Calculated properties

AlB2-type scandium diboride was studied in r2SCAN, where its cell volume equals 30.15 Å³ and its number of formula units Z equals 1.